## NH₄AgWS₄ (I4̄)
r2SCAN+rVV10 shifted to the HSE06 gap results
theoretical absorption onset relative to the band gap: 0.31 eV
direct optical absorption onset E_onset at 10 μm⁻¹: 2.81 eV
linear absorption coefficient (direct transitions, 589 nm): 0.00 per μm
ideal solar conversion efficiency of a 0.5 micron thick PV cell without phonon-assisted absorption: 6.6 %

## GaZn₂Ni₃ (P3̄m1)
r2SCAN meta-GGA results
maximum ρλ over the transport axes: 7.50 ×10⁻¹⁶ Ω m²

## Zr₃S₂Se₄, Bi substitutional on Se (BiSe) (site 1 of 2) in a sheet, substitution level 1/12
DFT (PBEsol) results
theoretical HOMO-LUMO gap: 0.000 eV

## ordered BeSe₀.₅S₀.₅ (I4̄2d), interstitial Be (Beᵢ)
r2SCAN with HSE06 band edges results
remark: further charges may be stable
(2+/0) defect level above the top of the valence band: 2.84 eV
(2+/0) defect level below the bottom of the conduction band: 0.86 eV

## Hf2CoSi2 (P4/mbm)
r2SCAN meta-GGA results
Co–Si nearest-neighbor distance: 2.37 Å
Hf–Si nearest-neighbor distance: 2.64 Å

## SnAl₂O₄ (Ama2), temperature: 300
Boltzmann equation in PET-MAD, on a structure that the potential relaxed and DFT didn't results
average phonon thermal conductivity at 300 K from Boltzmann transport with an ML potential: 4.99 W/m-K
κ_L along the highest-κ_L direction (BTE, MLIP, 300 K): 5.37 W/m-K
lattice thermal conductivity along the least conductive direction at 300 K (BTE, machine-learned potential): 4.40 W/m-K
max-to-min anisotropy ratio of the phonon thermal conductivity at 300 K from BTE calculations with a machine-learned force field: 1.22
mean phonon thermal conductivity κ_ph at 300 K for isotopically pure material (Boltzmann transport, machine-learned force field): 5.03 W/m-K
MLIP-BTE average phonon linewidth normalized by frequency at 300 K: 1.59 %

## MnTiH (P4/mmm), u: 4.2, j: 0.57, double counting: fixed, bands: r2scan, kelvin: 600
r2SCAN+DMFT at 600 K with U = 4.2 eV, J = 0.57 eV and a fixed double counting results
magnetic-ion share of the DMFT DOS at the gap edge where that share is smaller (0 if gapless or if a wide band sets the gap): 0.00 %

## Ag₂Ba₂SbP (P6̄m2)
HSE06 hybrid DFT results
theoretical direct band gap: 0.54 eV
theoretical band gap including spin-orbit coupling: 0.37 eV
theoretical direct band gap with SOC: 0.40 eV

## Al₅Zn₂Cu₅ (R3̄m)
r2SCAN, for the best-conducting or the mean polarisation results
remark: above a zero of ε1 at 1.82 eV that is too damped to count
lowest plasmon resonance energy (max-conductivity or avg. polarization): 15.68 eV

## MnTiHf (Imma)
r2SCAN meta-GGA results
maximum ρλ over the transport axes: 22.9 ×10⁻¹⁶ Ω m²
transport spin polarization P_t: 26 %

## CuYFrS₃ (Cmcm)
r2SCAN+rVV10 results
atomic volume: 26.7 Å3/atom

## half-Heusler SnInLi (F4̄3m), electron transport
r2SCAN+SOC results
remark: The undoped crystal's own electrons and holes change the coefficient by 10 μV/K or more up to 10²⁰ per cm³ at 300 K, up to 10²⁰ at 600 K and up to 10²⁰ at 900 K, and the second set's often at heavier doping and lower temperature too. Those values hang on the overlap, and on giving electrons and holes the same relaxation time. r2SCAN can close a real gap. HSE06 gives these bands no gap
Seebeck coefficient at 600 K and a carrier concentration of 1e+18 cm⁻³: -31 uV/K
Seebeck coefficient at 600 K and a carrier concentration of 1e+19 cm⁻³: -33 uV/K
Seebeck coefficient at 600 K and a carrier concentration of 1e+20 cm⁻³: -50 uV/K
Seebeck coefficient at 600 K and a carrier concentration of 1e+21 cm⁻³: -63 uV/K

## Al₈La₃Sr (P3m1)
r2SCAN meta-GGA results
maximum ρλ over the transport axes: 22.1 ×10⁻¹⁶ Ω m²

## PdCoP (P4/nmm)
r2SCAN meta-GGA results
Co 3d contribution to N(E_F) in states per eV per Co atom: 0.37
Pd 4d contribution to N(E_F) in states per eV per Pd atom: 0.13
P 3p contribution to N(E_F) in states per eV per P atom: 0.12

## Pd₃NaSi₂ (Imm2)
r2SCAN+SOC results
remark: The undoped crystal's own electrons and holes change the coefficient by 10 μV/K or more up to 10²¹ per cm³ at 300 K, up to 10²¹ at 600 K and up to 10²¹ at 900 K, and the second set's often at heavier doping and lower temperature too. Those values, of which some even have their sign reversed, hang on the overlap, and on giving electrons and holes the same relaxation time. HSE06 gives these bands no gap
Seebeck tensor component S_aa at 300 K without doping: -17 uV/K
Seebeck tensor component S_aa at 600 K without doping: -32 uV/K
Seebeck tensor component S_aa at 900 K without doping: -40 uV/K
intrinsic Seebeck coefficient along the b axis at 300 K: -10 uV/K
intrinsic Seebeck coefficient along the b axis at 600 K: -16 uV/K
intrinsic Seebeck coefficient along the b axis at 900 K: -22 uV/K

## HoRh(110)/KBr(100) interface
r2SCAN+rVV10 results
shortest interatomic distance across the interface: 3.04 Å
interface dipole: 1.57 eV

## Mo₂AcNaO₈ (I4̄)
r2SCAN meta-GGA results
electron DOS mass m_de: 3.9 mₑ
300 K effective density of conduction-band states N_C: 1.9e+20 cm^-3
energy separation to the next conduction band: 0.13 eV
effective mass of holes: 3.8 mₑ
hole density-of-states effective mass: 8.7 mₑ
effective DOS N_v (T = 300 K): 6.4e+20 cm^-3

## C₆H₁₂O (Pc)
r2SCAN+rVV10 results
∂E_g/∂p: 238 meV/GPa
theoretical band gap volume deformation potential: -2.65 eV
theoretical volume deformation potential of the minimum direct band gap: -2.73 eV
B: 11.1 GPa

## InIrCe (P6̄2m)
r2SCAN meta-GGA results
electron occupation of the 5d subshell per cerium atom: 2.4
centre of gravity of the occupied Ce 5d states with respect to the Fermi energy: -2.53 eV
electron occupation of the 4f subshell per cerium atom: 1.1
centre of gravity of the occupied Ce 4f states with respect to the Fermi energy: -0.74 eV
electron occupation of the 5d subshell per iridium atom: 8.0
centre of gravity of the occupied Ir 5d states with respect to the Fermi energy: -2.44 eV

## Ir₃Fe (Imm2)
r2SCAN meta-GGA results
Fe 3d contribution to N(E_F) in states per eV per Fe atom: 0.50
Ir 5d contribution to N(E_F) in states per eV per Ir atom: 0.59

## Sr₄N₂S (Cmcm)
HSE06+SOC results
900 K thermoelectric power (TEP) without doping: -568 uV/K

## Sr2Zn2Si3 (Cmcm)
r2SCAN meta-GGA results
imaginary part of the interband dielectric function at 3 eV: 20
imaginary part of the interband dielectric function at 5 eV: 6.6

## AlGa₄Mg₂ (I4/mmm)
r2SCAN meta-GGA results
nearest-neighbour spacing d(Ga–Ga): 2.58 Å
Ga–Al nearest-neighbor distance: 2.69 Å
Mg–Ga nearest-neighbor distance: 2.87 Å

## VMo3B4 (P-1)
r2SCAN meta-GGA results
atomic volume: 10.0 Å3/atom

## LuY7O12 (I212121)
r2SCAN meta-GGA results
electron polaron coupling constant α: 1.90
polaron binding energy E_pol (electron): 142 meV
conduction-band polaron mass: 0.78 mₑ
effective LO phonon energy ħω_LO: 73 meV

## aluminum niobate (Cmmm)
WC results
theoretical band gap: 1.21 eV

## β1-Cu3Al (Fm-3m)
r2SCAN meta-GGA results
elastic modulus c11: 160 GPa
elastic modulus c12: 148 GPa
elastic modulus c44: 119 GPa

## La2Zn (Cmcm)
r2SCAN meta-GGA results
theoretical band gap: 0.00 eV

## Pnma Co2Si(100) on Pnma TaVO5(100)
r2SCAN+rVV10 results
shortest interatomic distance across the interface: 1.69 Å
interface dipole: -1.71 eV

## UCeCl₆ (P6̄)
r2SCAN+U shifted to the HSE06 gap results
theoretical absorption onset relative to the band gap: 0.10 eV
direct optical absorption onset E_onset at 10 μm⁻¹: 5.87 eV
linear absorption coefficient (direct transitions, 589 nm): 0.00 per μm
ideal solar conversion efficiency of a 0.5 micron thick PV cell without phonon-assisted absorption: 3.9 %

## BaSnP₂O₈(112̄) surface (C2/m), top layer O, then O and 2 O, from the bulk band edges
HSE06 hybrid DFT results
surface electron affinity: 2.88 eV

## Al₄Ga₃V₂ (C2/m)
r2SCAN meta-GGA results
elastic modulus c44: 88.2 GPa
elastic modulus c55: 34.1 GPa
elastic modulus c66: 83.3 GPa
elastic modulus c15: -27.3 GPa
elastic modulus c25: -3.8 GPa
elastic modulus c35: 12.5 GPa